Na2ZrGeSe4 in P2/m, ion: Na, by: vacancy, directions: 1 / a learned potential (on structures that it relaxed and DFT didn't) / sodium vacancy migration energy Em (machine-learning interatomic potential): 0.69 eV
Na4Mn3O8 in F222, ion: Na, by: vacancy / the learned potential PET-OMat (on structures that it relaxed and DFT didn't) / sodium vacancy migration energy Em (machine-learning interatomic potential): 1.15 eV